Simulation summary

According to r2SCAN+rVV10 with HSE06 band edges, I4/mmm Ba2ZrO4(001)/F-43m InAs(110), coincidence cell 3 has a VBO (Ba2ZrO4 relative to InAs) of -1.13 eV and a CBO (Ba2ZrO4 relative to InAs) of 3.19 eV.
At the r²SCAN level, La3Si6N11 [#100] shows a 298 K rms displacement ⟨u_c²⟩^(1/2) of lanthanum atoms of 0.080 Å, a La RMS displacement ⊥ c at 298 K of 0.058 Å, a 298 K rms displacement ⟨u_c²⟩^(1/2) of silicon atoms of 0.054 Å, a Si RMS displacement ⊥ c at 298 K of 0.053 Å, a 298 K rms displacement ⟨u_c²⟩^(1/2) of nitrogen atoms of 0.069 Å and a N RMS displacement ⊥ c at 298 K of 0.070 Å.
At the r2SCAN with spin–orbit coupling level, CuInZrSeS2 [#63] (remark: The undoped crystal's own electrons and holes change the coefficient by 10 μV/K or more up to 10¹⁸ per cm³ at 600 K and up to 10¹⁹ at 900 K, and the second set's often at heavier doping and lower temperature too. Those values hang on the gap, and on giving electrons and holes the same relaxation time. r2SCAN usually makes a gap too narrow) shows an intrinsic σ/τ along c at 300 K of 1.3e-05 ×10¹⁸ per Ω m s, an intrinsic σ/τ along c at 600 K of 0.019 ×10¹⁸ per Ω m s and an intrinsic σ/τ along c at 900 K of 0.26 ×10¹⁸ per Ω m s.
According to r2SCAN+rVV10, K3Pu2ZrS6 [C2/m] has a mean net atomic charge of K from Bader analysis of 0.80 e, a mean net atomic charge of Pu from Bader analysis of 1.72 e, a mean net atomic charge of Zr from Bader analysis of 2.11 e and a mean net atomic charge of S from Bader analysis of -1.32 e.
At the r²SCAN level, Sc3Zn4Ge2 [#189] shows a mean Bader basin volume V_Bader of Sc of 11.8 Å3, a mean Bader basin volume V_Bader of Zn of 16.9 Å3 and a mean Bader basin volume V_Bader of Ge of 24.4 Å3.
According to r²SCAN, ZrZnSb2 [#123] has a wavelength at the reflectance minimum of 400 nm and a R_min at the reflectivity dip of 49 %.
At the r²SCAN level, AlB5N6 [#156] (+2.25% (0001) biaxial strain) shows an energy relative to the unstrained structure of 16.70 meV atom⁻¹ and a mean biaxial stress (tension positive) of 17.77 GPa.
According to optB88-vdW, Bi4Sb2S3 [#164] has a softest optical mode frequency at q = 0 (negative if unstable) of -67.65 cm^-1.
At the HSE06 with spin–orbit coupling level, the Ge/Si0.0625Ge0.8125Sn0.125 heterojunction (substrate: Si0.1875Ge0.8125(001)) shows a CBO (Si0.0625Ge0.8125Sn0.125 relative to Ge) of -0.0602 eV, a VBO (Ge relative to Si0.0625Ge0.8125Sn0.125) of -0.193 eV, a calculated energy gap of Ge of 0.710 eV and a calculated energy gap of Si0.0625Ge0.8125Sn0.125 of 0.456 eV.
According to HSE06, Ru2RhCo4Ni [#123] has a calculated energy band gap of 0.00 eV.
According to r²SCAN, Ca8RhSn2 [#12] has a N(EF) with SOC of 0.47 per eV per atom.
According to r2SCAN+rVV10, Sr4Bi2N [Cmmm] has an imaginary part of the interband dielectric function at 0.5 eV of 11, an imaginary part of the interband dielectric function at 0.75 eV of 11, an imaginary part of the interband dielectric function at 1 eV of 4.6, an imaginary part of the interband dielectric function at 1.25 eV of 3.6, an imaginary part of the interband dielectric function at 1.5 eV of 4.1 and an imaginary part of the interband dielectric function at 2 eV of 2.8.
According to HSE06, a W atom occupying a Si site (W_Si) in amorphous Si33.33O66.67 (at.%) (site-averaged) (remark: this method failed its lab check; a learned potential made the glass; HSE06 spreads holes too much in silica) has an effective correlation energy U for charge state +1 of 1.96 eV and an effective correlation energy U for charge state 0 of 1.99 eV.
At the r²SCAN level, Ni5Al2Ge [#139] shows an elastic modulus c11 of 279 GPa, an elastic modulus c12 of 112 GPa, an elastic modulus c13 of 177 GPa, an elastic modulus c33 of 218 GPa, an elastic modulus c44 of 124 GPa and an elastic modulus c66 of 86.6 GPa.
At the r2SCAN+rVV10 level, C12H16O2 [#14] shows a hole effective mass at 13° from the normal to the bc plane of 2.7 m_0 and a hole eff. mass (b direction) of 20 m_0.
At the r2SCAN+rVV10 level, CsLaZnTe3 [Cmcm] (at 300 K) shows a lattice thermal conductivity along the a axis within a single 100 nm grain of 1.2 W/m-K, a b-axis lattice thermal conductivity of a single 100 nm grain of 0.31 W/m-K and a κL along c in a single 100 nm grain of 0.72 W/m-K.
At the r²SCAN level, La3Ga2Ge2 [#12] shows an elastic modulus c44 of 60.9 GPa, an elastic modulus c55 of 35.0 GPa, an elastic modulus c66 of 34.4 GPa, an elastic modulus c15 of 17.7 GPa, an elastic modulus c25 of -12.5 GPa and an elastic modulus c35 of 8.5 GPa.
According to GW (G0W0@r2SCAN), langasite-type STGS (start: r²SCAN) has a calculated energy band gap of 6.70 eV.
According to r²SCAN, Ca5Ga2As6 [#55] has a calculated density of 4.22 g/cc, a ΔE vs. competing phases of -16 meV atom⁻¹ and a cohesive energy of the solid of 3.69 eV atom⁻¹. As measured, Ca5Ga2As6 (Pbam) has a density of 4.218 g/cm³ (orthorhombic, X-ray density).
According to PET-OMat-S (machine-learned potential), La3AuGa2 [#123] (-2.25% (001) biaxial strain) has an energy relative to the unstrained structure of 5.051 meV atom⁻¹ and a mean biaxial stress (tension positive) of -1.346 GPa.
According to HSE06 with spin–orbit coupling, BiRuSe [#14] has an intrinsic σ/τ at 600 K of 0.0033 ×10¹⁸ per Ω m s and an intrinsic σ/τ at 900 K of 0.086 ×10¹⁸ per Ω m s.
According to HSE06, H vacancy in C14H14Cl2N4Zn [P21] (site 2a at 0.35 0.9 0.86) (remark: further charges may be stable) has a (+1/0) defect level above the top of the valence band of 2.79 eV, a (+1/0) defect level below the bottom of the conduction band of 2.49 eV, a (0/-1) defect level above the top of the valence band of 3.16 eV and a (0/-1) defect level below the bottom of the conduction band of 2.12 eV.
At the HSE06 with spin–orbit coupling level, positive charge carriers (holes) in BaSr(CO3)2 [#15] shows a S at carrier concentration 1e+18 cm⁻³ and T = 900 K of 772 μV K⁻¹, a S at carrier concentration 1e+19 cm⁻³ and T = 900 K of 574 μV K⁻¹, a S at carrier concentration 1e+20 cm⁻³ and T = 900 K of 376 μV K⁻¹ and a S at carrier concentration 1e+21 cm⁻³ and T = 900 K of 177 μV K⁻¹.
According to r²SCAN, HfZr3Si4 [Pm] has a K0 of 152 GPa.
According to r2SCAN with HSE06 band edges, Y on Ba's site in Ba2LaNbO6 [C2/m] (remark: further charges may be stable) has a number of unpaired electrons in the +1 charge state of 0.00 and a number of unpaired electrons in the 0 charge state of 1.
According to r2SCAN+U, the (001) surface of CrSb(PO4)2 [P21/m] (ending in O over P) has an outward relaxation of surface O atoms relative to the slab center of 0.01 Å.
According to r²SCAN, Na2MnRh2S6 [#12] has an E above hull of 5 meV atom⁻¹, a cohesive energy of the solid of 4.00 eV atom⁻¹ and a calculated density of 3.96 g/cc.
At the HSE06 level, Na2SrCaSb2 [P-4m2] (4 + 4 superlattice) shows a calculated density of 3.277 g/cc, an average nearest-neighbour interatomic distance of 3.244 Å, a lattice parameter a of 5.308 Å, a c of 30.02 Å, a Ca–neighbour distance averaged over the 4 closest atoms of 3.218 Å and a Sr–neighbour distance averaged over the 4 closest atoms of 3.283 Å.
According to r²SCAN, SrCa6Ag2 [#12] has a reflectivity at 450 nm of 65 %, a reflectivity at 550 nm of 73 %, a reflectivity at 633 nm of 77 % and a reflectivity at 650 nm of 77 %.
At the r²SCAN level, Ba2Mg3F10 [#12] shows a mean net atomic charge of Ba from Bader analysis of 1.74 e, a mean net atomic charge of Mg from Bader analysis of 1.79 e and a mean net atomic charge of F from Bader analysis of -0.88 e.
At the r2SCAN+rVV10 level, BaSrMgSe3 [#62] shows an elastic modulus c11 of 71.9 GPa, an elastic modulus c12 of 29.3 GPa, an elastic modulus c13 of 30.3 GPa, an elastic modulus c22 of 79.0 GPa, an elastic modulus c23 of 23.2 GPa and an elastic modulus c33 of 72.8 GPa.
At the LDA level, B2Cl3I3 [#174] (at a pressure of 1.5 GPa) shows a softest optical mode frequency at q = 0 (negative if unstable) of 44.93 cm^-1.